First-principles data

compound; symmetry; functional; result
Rb₃CdB₅O₁₀; P2₁/c, no. 14; r²SCAN; "mean Bader basin volume (Rb) 26.6 Å³; mean Bader basin volume (Cd) 17.6 Å³; mean Bader basin volume (B) 1.7 Å³; mean Bader basin volume (O) 17.4 Å³"
SmRh₂Sn₄; Pnma, no. 62; r²SCAN; "mean Bader basin volume (Sm) 19.1 Å³; mean Bader basin volume (Rh) 21.1 Å³; mean Bader basin volume (Sn) 21.7 Å³"
BaPd₆In₆; Immm, no. 71; r²SCAN; "mean Bader basin volume (Ba) 23.8 Å³; mean Bader basin volume (Pd) 19.3 Å³; mean Bader basin volume (In) 19.7 Å³"
La₂PbSe; I4₁/amd, no. 141; r²SCAN+rVV10; "mean Bader basin volume (La) 24.6 Å³; mean Bader basin volume (Pb) 44.3 Å³; mean Bader basin volume (Se) 35.6 Å³"
AcScPuO₆; P3̄1c, no. 163; r²SCAN+U; "mean Bader basin volume (Sc) 8.5 Å³; mean Bader basin volume (Ac) 23.1 Å³; mean Bader basin volume (Pu) 13.9 Å³; mean Bader basin volume (O) 15.9 Å³"
HgCdCl₄; C2/m, no. 12; r²SCAN+rVV10; "mean Bader basin volume (Hg) 19.6 Å³; mean Bader basin volume (Cd) 15.8 Å³; mean Bader basin volume (Cl) 28.6 Å³"
Ce₄Pa₃UN₈; R3̄m, no. 166; r²SCAN; "mean Bader basin volume (Ce) 19.4 Å³; mean Bader basin volume (Pa) 17.9 Å³; mean Bader basin volume (U) 17.2 Å³; mean Bader basin volume (N) 12.8 Å³"
Ba₆In₂OF; Fm3̄m, no. 225; r²SCAN+rVV10; "mean Bader basin volume (Ba) 31.1 Å³; mean Bader basin volume (In) 58.0 Å³; mean Bader basin volume (O) 15.4 Å³; mean Bader basin volume (F) 14.6 Å³"
Zn(N₃)₂ (zinc diazide); P2₁/c, no. 14; r²SCAN+rVV10; "mean Bader basin volume (Zn) 10.8 Å³; mean Bader basin volume (N) 13.7 Å³"
ScIr₅; Cmmm, no. 65; r²SCAN; "mean Bader basin volume (Sc) 8.7 Å³; mean Bader basin volume (Ir) 16.0 Å³"
Cu₃CoS₄; P4̄3m, no. 215; r²SCAN; "mean Bader basin volume (Cu) 12.6 Å³; mean Bader basin volume (Co) 10.4 Å³; mean Bader basin volume (S) 24.7 Å³"
KPdF4; Cmcm; r²SCAN; "mean Bader basin volume (K) 19.3 Å³; mean Bader basin volume (Pd) 12.2 Å³; mean Bader basin volume (F) 15.1 Å³"
MgV₄S₈; R3̄m, no. 166; r²SCAN; "mean Bader basin volume (Mg) 5.7 Å³; mean Bader basin volume (V) 9.0 Å³; mean Bader basin volume (S) 24.8 Å³"
TlInGeF₆; P3m1, no. 156; r²SCAN; "mean Bader basin volume (Tl) 27.6 Å³; mean Bader basin volume (In) 26.3 Å³; mean Bader basin volume (Ge) 5.5 Å³; mean Bader basin volume (F) 14.2 Å³"
SnGeSb₂; R3̄m, no. 166; r²SCAN+rVV10; "mean Bader basin volume (Sn) 25.1 Å³; mean Bader basin volume (Ge) 21.1 Å³; mean Bader basin volume (Sb) 29.0 Å³"
SrPtCuAs₂; P4/nmm, no. 129; r²SCAN; "mean Bader basin volume (Sr) 18.0 Å³; mean Bader basin volume (Pt) 22.7 Å³; mean Bader basin volume (Cu) 15.4 Å³; mean Bader basin volume (As) 20.8 Å³"
PdPt₂Te₂; P1̄, no. 2; r²SCAN; "mean Bader basin volume (Pd) 16.8 Å³; mean Bader basin volume (Pt) 20.4 Å³; mean Bader basin volume (Te) 21.6 Å³"
CaMg2Ga; P4/nmm; r²SCAN; "mean Bader basin volume (Ca) 16.1 Å³; mean Bader basin volume (Mg) 18.2 Å³; mean Bader basin volume (Ga) 46.4 Å³"
CrCo₅Al₆; Cmmm, no. 65; r²SCAN; "mean Bader basin volume (Cr) 14.5 Å³; mean Bader basin volume (Co) 18.6 Å³; mean Bader basin volume (Al) 5.8 Å³"
NiGa₂S₄ (nickel thiogallate); P3̄m1, no. 164; r²SCAN+rVV10; "mean Bader basin volume (Ni) 10.4 Å³; mean Bader basin volume (Ga) 12.5 Å³; mean Bader basin volume (S) 25.1 Å³"
La₄YIn; P2₁/m, no. 11; r²SCAN; "mean Bader basin volume (La) 33.0 Å³; mean Bader basin volume (Y) 26.8 Å³; mean Bader basin volume (In) 41.8 Å³"
Sr3Cr(BO3)3; R-3; r²SCAN+U; "mean Bader basin volume (Sr) 16.0 Å³; mean Bader basin volume (Cr) 7.8 Å³; mean Bader basin volume (B) 1.5 Å³; mean Bader basin volume (O) 14.0 Å³"
Mn₅Ni₈Sn₃; R3̄m, no. 166; r²SCAN; "mean Bader basin volume (Mn) 11.3 Å³; mean Bader basin volume (Ni) 13.3 Å³; mean Bader basin volume (Sn) 16.8 Å³"
RaCo₂(AsO₄)₂; R3̄, no. 148; r²SCAN+U; "mean Bader basin volume (Ra) 28.7 Å³; mean Bader basin volume (Co) 8.8 Å³; mean Bader basin volume (As) 7.7 Å³; mean Bader basin volume (O) 14.4 Å³"